Crystal, Symmetry, Method, Result, experiment
rhombohedral As2Po4Sn, R-3m, r²SCAN+rVV10, formation energy relative to the convex hull 76 meV/atom; cohesive energy 2.74 eV per atom; DOS(E_F) 0.05 per eV per atom; γ_band 0.84 mJ/(mol K²); density ρ 8.47 g/cm³, -
monoclinic bismuth selenide (Bi2Se3), P21/m, r²SCAN+rVV10, "constant-volume heat capacity (Cv, 50 K) 67.5 J/(mol K); constant-volume heat capacity (Cv, 100 K) 103.0 J/(mol K); constant-volume heat capacity (Cv, 200 K) 118.5 J/(mol K); constant-volume heat capacity (Cv, 298 K) 122.0 J/(mol K); constant-volume heat capacity (Cv, 600 K) 124.0 J/(mol K); constant-volume heat capacity (Cv, 1000 K) 124.5 J/(mol K)", Bi2Se3 (R-3m): heat capacity 124.3 J/(mol K) (298 K)